monoclinic NiPt3B in No. 12; r²SCAN; theoretical bandgap: 0.0 eV